Crystal & Space group & Method & Remark & Result \\
\hline
VCoGe & F-43m & r2SCAN meta-GGA & signs depend on the cell's orientation & bare electronic contribution to r41 -0.91 pm/V \\
ordered Hf0.875Zr0.125O2 & I-4m2 & r2SCAN meta-GGA & signs depend on the cell's orientation & bare electronic contribution to r51 0.04 pm/V; bare electronic contribution to r13 0.04 pm/V \\
zinc indium selenide (ZnIn2Se4) & P-42m & r²SCAN and r²SCAN+rVV10 & signs depend on the cell's orientation & bare electronic contribution to r41 -3.44 pm/V; bare electronic contribution to r63 -3.43 pm/V \\
wurtz-stannite AgCd2GaSe4 & Pmn21 & r²SCAN and r²SCAN+rVV10 & signs depend on the cell's orientation & bare electronic contribution to r33 2.88 pm/V; bare electronic contribution to r23 -1.31 pm/V; bare electronic contribution to r13 -1.31 pm/V; bare electronic contribution to r51 -1.29 pm/V; bare electronic contribution to r42 -1.29 pm/V \\
Rb2Se2 & P-62m & r²SCAN and r²SCAN+rVV10 & signs depend on the cell's orientation & bare electronic contribution to r11 -0.16 pm/V \\
HgBeS2 & Cm & r2SCAN meta-GGA & signs depend on the cell's orientation & bare electronic contribution to r42 1.05 pm/V; bare electronic contribution to r11 -2.72 pm/V; bare electronic contribution to r62 1.26 pm/V; bare electronic contribution to r31 1.39 pm/V; bare electronic contribution to r21 1.23 pm/V; bare electronic contribution to r51 -1.19 pm/V \\
germanium monoxide (GeO) & Pmn21 & r²SCAN and r²SCAN+rVV10 & signs depend on the cell's orientation & bare electronic contribution to r33 -2.34 pm/V; bare electronic contribution to r23 -2.84 pm/V; bare electronic contribution to r42 -2.34 pm/V; bare electronic contribution to r13 0.53 pm/V; bare electronic contribution to r51 0.53 pm/V \\
InAlTe3 & Cc & r²SCAN and r²SCAN+rVV10 & signs depend on the cell's orientation & bare electronic contribution to r33 10.9 pm/V; bare electronic contribution to r11 -5.36 pm/V; bare electronic contribution to r62 3.65 pm/V; bare electronic contribution to r21 3.66 pm/V; bare electronic contribution to r23 -2.88 pm/V; bare electronic contribution to r42 -2.61 pm/V \\
Lu3Y5O12 & P1 & r2SCAN meta-GGA & signs depend on the cell's orientation & bare electronic contribution to r32 0.03 pm/V; bare electronic contribution to r11 -0.05 pm/V; bare electronic contribution to r43 0.03 pm/V; bare electronic contribution to r13 0.00 pm/V; bare electronic contribution to r31 0.01 pm/V; bare electronic contribution to r62 0.03 pm/V \\